First-principles data

Re3Co (space group P63/mmc, #194)
functional: r²SCAN
unit cell volume: 108.3 Å³
number of formula units Z: 2

Cs2SnBr5Cl (space group I4mm, #107)
functional: LDA
unit cell volume: 571.3 Å³
number of atoms in the cell: 18

Ba2LaAg5S6 (space group C2/m, #12)
functional: r²SCAN
unit-cell volume: 671.7 Å³
number of atoms in the cell: 28

InGa2Al3Sb6 (space group Pmm2, #25)
functional: r²SCAN
volume of the conventional unit cell (Z = 1): 361.8 Å³

HfZrO (space group Cmmm)
functional: r²SCAN
unit cell volume (Z = 4): 188.8 Å³

AgNO3 (space group R-3c, #167)
functional: r²SCAN
unit-cell volume (hexagonal axes): 392.7 Å³
number of formula units Z: 6
volume per atom: 13.09 Å³

SnSiO4 (space group I-4, #82)
functional: r²SCAN
volume of the conventional unit cell: 214.5 Å³
number of formula units Z: 2
volume per atom: 17.88 Å³

cubic perovskite BaTiO3
functional: PBEsol+U
volume of the conventional unit cell (5 atoms): 64.81 Å³